{"compound": "MoW3", "space_group": "Immm", "system": "+2% biaxial strain in the (010) plane", "method": "r²SCAN", "longest Mo bond length in the first coordination shell [angstrom]": 2.797, "lattice strain Δd/d0 of the (010) planes [%]": -1.628}
{"compound": "orthorhombic MoP2", "space_group": "Cmc2_1", "system": "biaxially strained by -0.8% in the (001) plane", "method": "r²SCAN", "longest Mo bond length in the first coordination shell [angstrom]": 2.493, "lattice strain Δd/d0 of the (001) planes [%]": 0.542}